copper thiophosphate in Pmn21, #31 by r2SCAN-L → formation energy from the elements -0.3 eV per atom
RuOF2 in P21/c, #14 by r2SCAN meta-GGA → formation energy from the elements -1.6 eV per atom
Sr3Pd7Al2 in R-3m, #166 by HSE06 hybrid DFT (remark: doubtful: it includes the strain energy of another functional's geometry) → formation energy from the elements -0.9 eV per atom
WCo3 in Pmmn, #59 by DFT (PBEsol) → formation energy from the elements -0.1 eV per atom